| Formula | Symmetry | Method | Result |
|---|---|---|---|
| La6Sb3Te2Se | C2/m | r2SCAN+rVV10 | La 5d PDOS at EF (states/eV/La atom) 0.60; La 4f PDOS at EF (states/eV/La atom) 0.12; Sb 5s PDOS at EF (states/eV/Sb atom) 0.002; Sb 5p PDOS at EF (states/eV/Sb atom) 0.080; Te 5s PDOS at EF (states/eV/Te atom) 0.003; Te 5p PDOS at EF (states/eV/Te atom) 0.061 |
| LaMgGeSi | I4_1/amd | r2SCAN | La 5d PDOS at EF (states/eV/La atom) 0.30; La 4f PDOS at EF (states/eV/La atom) 0.080; Ge 4s PDOS at EF (states/eV/Ge atom) 0.016; Ge 4p PDOS at EF (states/eV/Ge atom) 0.15; Si 3p PDOS at EF (states/eV/Si atom) 0.16 |
| Ca4Ag2ZnGa | R-3m | r2SCAN | Ca 3d PDOS at EF (states/eV/Ca atom) 0.46; Ag 4d PDOS at EF (states/eV/Ag atom) 0.036; Zn 3d PDOS at EF (states/eV/Zn atom) 0.003; Ga 4s PDOS at EF (states/eV/Ga atom) 0.026; Ga 4p PDOS at EF (states/eV/Ga atom) 0.47 |
| Y2CoPt4Ga3 | P-4m2 | r2SCAN | Y 4d PDOS at EF (states/eV/Y atom) 0.57; Co 3d PDOS at EF (states/eV/Co atom) 0.84; Pt 5d PDOS at EF (states/eV/Pt atom) 0.21; Ga 4s PDOS at EF (states/eV/Ga atom) 0.037; Ga 4p PDOS at EF (states/eV/Ga atom) 0.38 |